Computed values

r2SCAN+rVV10 gives PtSn₂S₆ in C2/m, No. 12 a direction-averaged hole mass m_h (harmonic mean) of 0.890 m_e, a Voigt–Reuss–Hill shear modulus of 25.29 GPa, an E_VRH of 62.42 GPa and a polycrystalline Poisson's ratio ν (Hill average) of 0.234.
r2SCAN with HSE06 band edges gives P on Si's site in Li5La5Si4N12 in P-4b2 (in the growth that favours it most) a ΔE_f(q = +1) with the Fermi energy at the VBM of -2.29 eV, a ΔE_f(q = 0) with the Fermi energy at the VBM of 1.19 eV and a ΔE_f(q = -1) with the Fermi energy at the VBM of 5.13 eV.